amorphous InGaZnO4, Re on Ga's site, mean over sites by hybrid DFT (HSE06) (remark: this method failed its lab check; a learned potential made the glass) => effective correlation energy U (charge +2) 0.75 eV, effective correlation energy U (charge +1) 0.35 eV